We ran r2SCAN's bands fitted to HSE06's (with spin-orbit coupling) on CdBe2Se3 (Fdd2) (temperature: 900, bands: hse06, doping: 20) and found that its band gap (+) or band overlap (−) of the band structure used, in HSE06 with SOC is 3.27 eV.